PbBaSe2 (Fd-3m, cubic), K_Ba
functional: r2SCAN, against HSE06's band edges
peak energy of the acceptor's emission: 1.80 eV
defect's classical barrier to capture: 1.71 eV